{"formula": "LaPtSb", "sg": "F-43m, cubic", "xc": "hybrid DFT (HSE06)", "volume of the unit cell [Å³]": 316.2, "number of formula units Z": 4, "volume per atom [Å³]": 26.35}
{"formula": "CuO (copper monoxide)", "sg": "P6_3mc, hexagonal", "xc": "DFT-PBE", "volume of the unit cell (4 atoms) [Å³]": 47.21, "volume per atom [Å³]": 11.80}
{"formula": "LaZn3Al", "sg": "I4mm, tetragonal", "xc": "SevenNet-0 (machine-learned potential)", "volume of the unit cell [Å³]": 202.7, "number of atoms in the cell": 10}
{"formula": "MnO(OH)2 (manganous acid)", "sg": "Ama2, orthorhombic", "xc": "r²SCAN+U", "volume of the unit cell [Å³]": 202.6, "number of formula units Z": 4, "volume per atom [Å³]": 8.440}